When rhombohedral Na2PdNpO6 [R-3] is calculated with r2SCAN, the theoretical band gap is 1.31 eV. When tetragonal MoNi6Zn [P4/mmm] is calculated with HSE06, the theoretical band gap is 0.00 eV. When C8H9NS [P-1] is calculated with HSE06+D3, the theoretical band gap is 3.33 eV. When orthorhombic Sm2(CN2)NCl [Cmmm] is calculated with HSE06 (remark: 4f levels left out), the theoretical band gap is 2.68 eV. We ran HSE06 on monoclinic Ag3CdCl8 [C2/m] and found that its theoretical band gap is 0.84 eV. When orthorhombic AgCu2PTe4 [Aem2] is calculated with HSE06, the theoretical band gap is 0.00 eV. When monoclinic Sn3S4 [C2/m] is calculated with G0W0 with spin-orbit coupling, the theoretical band gap is 0.80 eV. We ran HSE06 on tetragonal Ga2At3 [I41/amd] and found that its theoretical band gap is 0.00 eV. When Ag4CuF7 [C2/m] is calculated with HSE06, the theoretical band gap is 0.00 eV. We ran r²SCAN+rVV10 on trigonal NiTeSe [P3m1] and found that its theoretical band gap is 0.00 eV. When cubic Sc5AgS8 [F-43m] is calculated with PBEsol, the theoretical band gap is 1.29 eV. We ran HSE06 on trigonal Zr3TiBi2Sb2 [P3m1] and found that its theoretical band gap is 0.00 eV. We ran r2SCAN on PrZn5 [P6/mmm] (remark: 4f levels left out) and found that its theoretical band gap is 0.00 eV. We ran HSE06 on orthorhombic Ba3(Te2O5)(TeO3)Br2 [Pnma] and found that its theoretical band gap is 4.50 eV. We ran HSE06 on Ba2Pb2Cu2TaO8Cl [P4/mmm] and found that its theoretical band gap is 2.52 eV. When Sr2RhCu3Sb4 [P-4m2] is calculated with r2SCAN, the theoretical band gap is 0.00 eV. When tetragonal Cu2CaGeTe4 [I-42m] is calculated with r²SCANh, the theoretical band gap is 1.30 eV. When tetragonal Mg14NiCrO16 [P4/mmm] is calculated with HSE06, the theoretical band gap is 0.00 eV. We ran HSE06+D3 on tetragonal LiSbS [P4/nmm] and found that its theoretical band gap is 0.00 eV. We ran HSE06 on orthorhombic K3AmSi2O7 [Cmcm] and found that its theoretical band gap is 3.35 eV. We ran DSH on monoclinic GeClBr [C2/m] (under 4 GPa) and found that its theoretical band gap is 3.32 eV. When tetragonal K2UGeO6 [P42/m] is calculated with HSE06, the theoretical band gap is 4.31 eV. When triclinic Pb4O7 [P-1] is calculated with HSE06, the theoretical band gap is 2.02 eV. We ran HSE06 on monoclinic LiPoO2Br [P21/m] and found that its theoretical band gap is 4.23 eV.